Calculated properties

r2SCAN gives AgIn with 1 of 10 In atoms replaced by Zn (remark: it fails the test of stability) a relative volume change upon formation from the pure elements of -3.51 %, a formation energy relative to the pure elements of -0.01005 eV/atom and a signed distance to the convex hull of competing phases (negative if stable) of 0.038 eV/atom.
r2SCAN predicts that doubly substituted Cu3Sn (Cu → Au at 6 of 30 Cu sites, Sn → Zn at 2 of 10 Sn sites) has a relative volume change upon formation from the pure elements of -6.87 %, a formation energy relative to the pure elements of -0.0290 eV/atom and a signed distance to the convex hull of competing phases (negative if stable) of 0.046 eV/atom.
r2SCAN predicts that Ag3Sn with Zn on 9 of 18 Ag sites and Al on 3 of 6 Sn sites (remark: it fails the test of stability) has a relative volume change upon formation from the pure elements of -0.421 %, a formation energy relative to the pure elements of 0.0489 eV/atom and a signed distance to the convex hull of competing phases (negative if stable) of 0.077 eV/atom.
r2SCAN predicts that Au5Sn with Fe on 10 of 20 Au sites and Zn on 2 of 4 Sn sites (remark: it fails the test of stability) has a relative volume change upon formation from the pure elements of -0.738 %, a formation energy relative to the pure elements of 0.0643 eV/atom and a signed distance to the convex hull of competing phases (negative if stable) of 0.15 eV/atom.
r2SCAN predicts that doubly substituted PtAl (Pt → Ni at 1 of 12 Pt sites, Al → Ga at 6 of 12 Al sites) has a relative volume change upon formation from the pure elements of -10.6 %, a formation energy relative to the pure elements of -0.866 eV/atom and a signed distance to the convex hull of competing phases (negative if stable) of 0.0034 eV/atom.
r2SCAN gives PdAl2 with 3 of 7 Pd atoms replaced by Zn a relative volume change upon formation from the pure elements of 10.6 %, a formation energy relative to the pure elements of -0.393 eV/atom and a signed distance to the convex hull of competing phases (negative if stable) of -0.0059 eV/atom.
r2SCAN gives AgIn2 with 4 of 8 Ag atoms replaced by Fe (remark: it fails the test of stability) a relative volume change upon formation from the pure elements of -7.04 %, a formation energy relative to the pure elements of 0.0474 eV/atom and a signed distance to the convex hull of competing phases (negative if stable) of 0.0691 eV/atom.
r2SCAN predicts that NiAl has a relative volume change upon formation from the pure elements of -11.20 %, a formation energy relative to the pure elements of -130.54 kJ/mol and a signed distance to the convex hull of competing phases (negative if stable) of -11.00 kJ/mol.